r2SCAN meta-GGA predicts that Hg4BeTe5 (I-4, #82) (+0.8% biaxial strain in the (001) plane) has a lattice parameter along the a axis of 10.15 Å, a cell length c of 6.333 Å, a ρ of 7.384 g/cm3, a mean nearest-neighbour distance of 2.657 Å, a shortest Te–neighbor distance in the first coordination shell of 2.476 Å and a longest Te bond length in the first coordination shell of 2.839 Å.
r2SCAN meta-GGA predicts that ThCr2Si2-type Pd2LaAs2 has a lattice parameter along the a axis of 4.336 Å and a cell length c of 10.401 Å.